DFT results

According to r²SCAN, V4WS8 [P63/mmc, no. 194] has a site moments (W) of 0.97 μB.
According to r²SCAN, Ti2Co2Sn [R-3m, no. 166] has a site moments (Ti) of -0.54 μB, a site moments (Co) of 1.38 μB and a site moments (Sn) of 0.03 μB.
At the r²SCAN level, NiSbF [Pmmn, no. 59] shows a site moments (Ni) of 0.23 μB.
According to r²SCAN, GdTaSi [P4/nmm] has a site moments (Gd) of 7.28 μB, a site moments (Ta) of -0.04 μB and a site moments (Si) of -0.06 μB.
According to r²SCAN+U, MnVP2O7 [C2] has a site moments (Mn) of 4.27 μB and a site moments (V) of -2.27 μB.
At the r²SCAN+U level, Mg2SnVO6 [P1, no. 1] shows a site moments (V) of 0.77 μB.
According to r²SCAN+rVV10, Rb3AcPu2S6 [C2/m, no. 12] has a site moments (Pu) of 4.76 μB.
At the r²SCAN level, RhPd14Zn [Amm2, no. 38] shows a site moments (Rh) of 1.15 μB.
At the r²SCAN+rVV10 level, GdTa6Cl18 [R-3] shows a site moments (Gd) of 6.95 μB and a site moments (Ta) of 0.06 μB.
At the r²SCAN level, Heusler Pd2MnGe shows a site moments (Pd) of 0.09 μB, a site moments (Mn) of 4.11 μB and a site moments (Ge) of -0.05 μB.
According to r²SCAN+rVV10, Na3Ag2Cl6 [R-3m, no. 166] has a site moments (Ag) of 0.21 μB.
According to r²SCAN+rVV10, CrSnSe3 [R-3] has a site moments (Cr) of 2.98 μB, a site moments (Sn) of 0.03 μB and a site moments (Se) of -0.09 μB.
At the r²SCAN level, Fe6RhIr [P4/mmm] shows a site moments (Rh) of 0.99 μB and a site moments (Ir) of 0.82 μB.
At the r²SCAN level, Ag3CuSb3Se8 [R-3m, no. 166] shows a site moments (Cu) of 0.40 μB.
At the r²SCAN+U level, CuCoMnO4 [P4122, no. 91] shows a site moments (Cu) of -0.14 μB, a site moments (Co) of 0.05 μB and a site moments (Mn) of 2.85 μB.
According to r²SCAN, LaAg2ZnF8 [P-1, no. 2] has a site moments (Ag) of 0.31 μB.
According to r²SCAN, Sr4MgTi3O12 [Im-3m, no. 229] has a site moments (Ti) of -0.04 μB.
At the r²SCAN level, Ni2Ru [C2/m, no. 12] shows a site moments (Ru) of 0.19 μB.
At the r²SCAN+U level, calcite-type chromium borate shows a site moments (Cr) of 2.49 μB.
According to r²SCAN, Rb2LaHgF8 [P-1, no. 2] has a site moments (Hg) of 0.32 μB.
According to r²SCAN, Zr6NiGa2 [P-62m, no. 189] has a site moments (Ni) of 0.03 μB.
According to r²SCAN, FeRuRhSi [F-43m, no. 216] has a site moments (Fe) of 3.31 μB, a site moments (Ru) of 0.74 μB and a site moments (Rh) of 0.55 μB.
At the r²SCAN+U level, double perovskite Sr2MnUO6 shows a site moments (Mn) of 4.20 μB and a site moments (U) of 0.19 μB.
According to r²SCAN, Sc4CoNi2Ir [R-3m, no. 166] has a site moments (Co) of 1.47 μB, a site moments (Ni) of 0.59 μB and a site moments (Ir) of 0.18 μB.
At the r²SCAN level, AgCuO2 [Pmmm, no. 47] shows a site moments (Ag) of -0.03 μB and a site moments (Cu) of 0.18 μB.
According to r²SCAN+U, CuMnRuO6 [P-31c] has a site moments (Cu) of -0.76 μB, a site moments (Mn) of 2.58 μB and a site moments (Ru) of 1.18 μB.
At the r²SCAN level, La6Al2Ge [P-62m, no. 189] shows a site moments (Al) of -0.11 μB and a site moments (Ge) of -0.04 μB.
At the r²SCAN level, MoFe3 [Pm-3n, no. 223] shows a site moments (Mo) of -0.92 μB and a site moments (Fe) of 2.42 μB.
According to r²SCAN+rVV10, Rb3Ac2NpSe6 [C2/m] has a site moments (Np) of 3.78 μB.
At the r²SCAN+rVV10 level, EuY2Te4 [P2/m] shows a site moments (Eu) of 6.86 μB.
At the r²SCAN level, GdYRu2Si4 [Pm] shows a site moments (Gd) of 7.07 μB.
At the r²SCAN level, Eu6IO12 [R-3, no. 148] shows a site moments (Eu) of 6.05 μB.